Au₃RhHf₂ (P4mm, no. 99), uniaxially strained by -1% along [110]
functional: PBEsol
density of states within about 0.2 eV of the Fermi level: 0.461 states/eV per atom
energy relative to the unstrained cell: 1.543 meV/atom
uniaxial stress, positive in tension: -2.773 GPa

Pb₃Mg₂S₃Se₂ (R3̄m, no. 166)
functional: PET-MAD-S 1.6 (machine-learned potential)
lowest optical phonon at the zone centre (negative if imaginary): 33.99 cm⁻¹

GaMnCoO₄ (P4₁22, no. 91)
functional: r2SCAN+U shifted to the HSE06 gap
calculated onset above band gap: 0.37 eV
onset of direct absorption at 10 per μm: 3.47 eV
direct absorption at 589 nm: 0.22 per μm
efficiency of an ideal solar cell 0.5 μm thick by direct absorption: 14.5 %

ZnCd₃Te₄ (I4̄2m, no. 121)
functional: r2SCAN+rVV10
highest mode slope: 7.8 cm-1/GPa
highest mode Gruneisen parameter: 2.01
least Gruneisen parameter of modes from 50 cm-1: -0.9
bulk modulus: 45 GPa

ZnSbF₅ (C2/c, no. 15)
functional: HSE06
calculated least direct gap: 5.89 eV
calculated band gap with spin-orbit coupling: 5.85 eV
calculated least direct gap with spin-orbit coupling: 5.85 eV

Cm2SiI2 (P-3m1)
functional: r2SCAN+rVV10
calculated whole band gap of the insulating spin: 0.95 eV

VTaGe (Fmmm, no. 69)
functional: PET-MAD-S 1.6 (machine-learned potential)
formation energy: -0.2 eV per atom

Co₂Sr₂Ge₂C (C2/m, no. 12)
functional: r2SCAN
formation energy: -0.3 eV per atom

Mo₃Nb₄Ti₄ (C2/m, no. 12)
functional: r2SCAN
remark: metallic, and in good metals electrons carry most of the heat
bulk over shear modulus: 4.18
longitudinal sound speed: 5.38 km/s
transverse sound speed: 2.29 km/s
mean sound speed: 2.59 km/s
Debye temperature: 300 K
minimum lattice thermal conductivity: 0.84 W/(m K)

LaZnSn (P63/mmc)
functional: r2SCAN
bulk modulus: 64 GPa

GaNi₆Y₁₂ (Im3̄, no. 204)
functional: r2SCAN
magnetic moment: 0.1 μB per atom

MgCu9In2 (R-3m)
functional: r2SCAN
plasma frequency: 6.54 eV
rms Fermi velocity: 8.09 ×10⁵ m/s
resistivity times mean free path: 10.2 ×10⁻¹⁶ Ω m²
lowest plasma frequency: 6.13 eV
highest plasma frequency: 7.28 eV
resistivity times mean free path along best axis: 8.28 ×10⁻¹⁶ Ω m²

AlPd₆Se₂ (I4mm, no. 107)
functional: r2SCAN
density: 8.96 g/cm³
energy above competing phases: 28 meV/atom
cohesive energy: 4.14 eV/atom
states at Fermi level: 0.45 per eV per atom

amorphous Ge27Se73
functional: r2SCAN+rVV10
remark: a learned potential made the glass
density: 4.10 g/cm³

OsOI₂ (Immm, no. 71)
functional: HISS+SOC
density of states within about 0.2 eV of the Fermi level: 0.269 states/eV per atom
mean Fermi velocity: 7.100 10⁵ m/s

BiFeO3 (Cc)
functional: r2SCAN
magnetic moment: 0.0 μB per atom
lab value: BiFeO3 (perovskite): saturation moment per atom 0.01 μB (in a saturating field, 5 K, weak ferromagnetism of canted antiferromagnet, epitaxial film, SQUID magnetometry)

GaMg₅Sc₆ (Cmmm, no. 65)
functional: r2SCAN
plasma frequency: 3.03 eV
rms Fermi velocity: 2.92 ×10⁵ m/s
resistivity times mean free path: 17.3 ×10⁻¹⁶ Ω m²
lowest plasma frequency: 2.71 eV
highest plasma frequency: 3.34 eV
resistivity times mean free path along best axis: 14.3 ×10⁻¹⁶ Ω m²

ScNi5 (F-43m), +0.8% biaxial strain in the (111) plane
functional: r2SCAN
density of states within about 0.2 eV of the Fermi level: 1.323 states/eV per atom
energy relative to the unstrained cell: 1.634 meV/atom
mean in-plane stress, positive in tension: 2.576 GPa

AlKSbH (R3m, no. 160), +1% equibiaxial strain in (0001)
functional: PBEsol
remark: without LO-TO splitting
highest zone-center phonon: 1548 cm⁻¹

Ni₃B₂O₆ (Pnnm, no. 58), 300 K
functional: r2SCAN+U
lattice thermal conductivity (a): 13 W/(m K)
lattice thermal conductivity (b): 11 W/(m K)
lattice thermal conductivity (c): 12 W/(m K)

delta-WN (P-6m2)
functional: r2SCAN+SOC
density of states within about 0.2 eV of the Fermi level: 0.510 states/eV per atom
mean Fermi velocity: 6.854 10⁵ m/s

Ta₂Si (I4/mcm, no. 140), uniaxially strained by +2.4% along [100]
functional: HISS
remark: without LO-TO splitting
highest zone-center phonon: 458 cm⁻¹

(100)-oriented SnCd₃Se₄ surface (I4̄2m, no. 121), film thickness 6.2 Å
functional: HSE06
mean distance to the nearest neighbour: 2.530 Å
distance between the film's outermost nuclei: 6.771 Å
shortest distance between two atoms: 2.460 Å

ZrHf₂ScN₄ (P2/m, no. 10)
functional: r2SCAN
calculated band gap with spin-orbit coupling: 0.00 eV

Ti₂ZrSnO₈ (P422, no. 89)
functional: r2SCAN
remark: doubtful
hole mass (harmonic mean over directions): 2.060 m_e

GaRb₂CsAs₂ (Ibam, no. 72)
functional: r2SCAN+rVV10
volume: 35 Å³ per atom

Zr₂HfSc₃N₆ (C2/m, no. 12)
functional: r2SCAN
bulk modulus: 239 GPa

Sn₃Zr (Cmcm, no. 63)
functional: r2SCAN
reflectance (450 nm): 59 %
reflectance (550 nm): 61 %
reflectance (633 nm): 62 %
reflectance (650 nm): 62 %

In₂Mg₇ (P3̄1m, no. 162)
functional: r2SCAN
interband ε2 (0.5 eV): 178
interband ε2 (0.75 eV): 84
interband ε2 (1 eV): 49
interband ε2 (1.25 eV): 36
interband ε2 (1.5 eV): 27
interband ε2 (2 eV): 13

W₂NbMnLi₄O₁₂ (P1, no. 1)
functional: r2SCAN+U
largest spin moment within a sphere: 3.33 μB

InScY₄ (P2₁/m, no. 11)
functional: r2SCAN
quadrupole coupling size (In): 70.4 MHz
highest NQR line (In): 11.6 MHz

TaSn₂S₂ (P6₃/mmc, no. 194)
functional: HSE06
calculated band gap: 0.0 eV